With DFT-HSE06, we obtain for tetragonal NiCoIr<sub>10</sub> [I4/mmm] (remark: doubtful) a unit cell volume of 327.7 Å³ and a number of formula units Z of 2. Calculations on tetragonal CuGaRbAs<sub>2</sub> [P-4m2] with PET-OMAD-S (machine-learned potential) yield a unit cell volume (5 atoms) of 128.8 Å³ and a volume per atom of 25.77 Å³. With DFT-r2SCAN, we obtain for tetragonal Al<sub>3</sub>AgCa [I4mm] a unit cell volume (10 atoms) of 204.4 Å³. With DFT-r2SCAN, we obtain for Pb3GeO5 [P21] a unit cell volume of 310.3 Å³ and a number of atoms in the cell of 18. With DFT-r2SCAN, we obtain for tetragonal CaSrLi [I4mm] a unit cell volume (6 atoms) of 241.7 Å³. With DFT-PBE, we obtain for rhombohedral LaAgO<sub>2</sub> [R-3m] a unit cell volume (hexagonal axes) of 196.3 Å³ and a number of formula units Z of 3. Calculations on La4IrO7 [C2/m] with DFT-PBEsol yield a unit cell volume (Z = 2) of 362.5 Å³. With MACE-MPA-0 (machine-learned potential), we obtain for rhombohedral LuScSe<sub>3</sub> [R-3c] a unit cell volume (hexagonal axes) of 813.7 Å³ and a number of atoms in the cell of 30. With DFT-PBEsol, we obtain for monoclinic NiCo<sub>3</sub>Ge<sub>8</sub> [C2] a unit cell volume of 337.9 Å³ and a number of atoms in the cell of 24. Calculations on monoclinic barium bismuthate [C2/m] with MACE-MPA-0 (machine-learned potential) yield a unit cell volume (Z = 4) of 343.8 Å³. Calculations on tetragonal TaTiSb [I4/mmm] with DFT (LDA) yield a unit cell volume (Z = 4) of 221.8 Å³. With DFT-HSE06, we obtain for trigonal yttrium sulfide [P-3m1] a unit cell volume of 116.7 Å³ and a number of atoms in the cell of 5.